First-principles data

Within r2SCAN meta-GGA, Hf$_{6}$NiSb$_{2}$ (space group P$\bar{6}$2m, no. 189) is found to have a shear modulus of 77.8 GPa, a Young's modulus of 195 GPa, a Poisson ratio of 0.26, a density of 12.4 g/cm³, a hydrostatic bulk modulus of 133 GPa and a universal anisotropy index of 0.13.

ZrNb$_{3}$C$_{2}$P$_{2}$ (space group P3m1, no. 156) was studied in r2SCAN meta-GGA, where its volume equals 14.1 Å³/atom.

Nb$_{2}$S$_{5}$ (space group Pmma, no. 51) was studied in r2SCAN+rVV10, where its net magnetic moment equals 0.00 μB/atom.

A F dopant on a Se site in YBO$_{2}$Se (space group Cmc2$_{1}$, no. 36) (growth conditions giving the lowest defect formation energy) was studied in r2SCAN with HSE06 band edges (remark: further charges may be stable), where its formation energy with Fermi level in mid gap equals 1.67 eV.

Within r2SCAN+rVV10 with HSE06 band edges, F-43m ZnS(111)A on I41/amd CaCrO4(100) is found to have a valence offset (film less substrate) of 2.45 eV and a conduction offset (film less substrate) of 2.30 eV.

layered cesium antimony iodide was studied in HSE06 hybrid DFT, where its calculated band gap equals 1.84 eV. Experimentally, Cs3Sb2I9 (P-3m1) has a band gap of 2.04 eV (2D layered, approximate).

Cs$_{2}$Pd$_{3}$S$_{4}$ (space group Fmmm, no. 69) (temperature: 600 K) was studied in r2SCAN+rVV10, where its frequency below which heat is carried (50%) equals 63 cm-1 and its frequency below which heat is carried (90%) equals 140 cm-1.

Within r2SCAN meta-GGA, La2Zn3Ge4 (space group Cmce) is found to have a resistivity times mean free path along worst axis of 42.0 ×10⁻¹⁶ Ω m².

beta-zirconium monosilicide was studied in HSE06 + SOC, where its undoped Seebeck coefficient (300 K) equals -11 μV/K, its undoped Seebeck coefficient (600 K) equals -21 μV/K and its undoped Seebeck coefficient (900 K) equals -30 μV/K.

Electrons as charge carriers in MgHg$_{2}$S$_{3}$ (space group Imm2, no. 44) was studied in HSE06 + SOC, where its Seebeck coefficient at 900 K (doping 1e+18 per cm³) equals -408 μV/K, its Seebeck coefficient at 900 K (doping 1e+19 per cm³) equals -218 μV/K and its Seebeck coefficient at 900 K (doping 1e+20 per cm³) equals -79 μV/K.

A two-dimensional structure of AgSb$_{2}$F$_{12}$ (silver(II) hexafluoroantimonate) (space group P$\bar{1}$, no. 2) (1-layer-thick film) was studied in HSE06+D3(BJ), where its calculated band gap equals 0.00 eV.

P-type conduction in Cd$_{7}$ZnTe$_{8}$ (space group F$\bar{4}$3m, no. 216) was studied in HSE06 + SOC, where its Seebeck coefficient at 600 K (doping 1e+18 per cm³) equals 562 μV/K, its Seebeck coefficient at 600 K (doping 1e+19 per cm³) equals 365 μV/K, its Seebeck coefficient at 600 K (doping 1e+20 per cm³) equals 180 μV/K and its Seebeck coefficient at 600 K (doping 1e+21 per cm³) equals 54 μV/K.